Cu3Ni [P63/mmc], on the lattice of Cu3Al by PBEsol+DMFT => γ 7.488 mJ/(mol K²)
Cu2Ga2Se3Te [C2] by r2SCAN => Grüneisen coefficient at a temperature of 300 K 1.075, isobaric heat capacity Cp at T = 300 K 191.60 J/(mol K), S(298.15 K) 297.92 J/(mol K)
AlGeSe [R-3m] by r²SCAN+rVV10 => vibrational contribution to the entropy at 50 K 11.4 J/(mol K), vibrational contribution to the entropy at 100 K 31.5 J/(mol K), vibrational contribution to the entropy at 200 K 66.6 J/(mol K), vibrational contribution to the entropy at 298 K 92.1 J/(mol K), vibrational contribution to the entropy at 600 K 141.6 J/(mol K), vibrational contribution to the entropy at 1000 K 179.1 J/(mol K)
CoO6RhSr3 [C2/c] by r²SCAN+U => vibrational contribution to the entropy at 50 K 16 J/(mol K), vibrational contribution to the entropy at 100 K 68 J/(mol K), vibrational contribution to the entropy at 200 K 174 J/(mol K), vibrational contribution to the entropy at 298 K 257 J/(mol K), vibrational contribution to the entropy at 600 K 431 J/(mol K), vibrational contribution to the entropy at 1000 K 566 J/(mol K)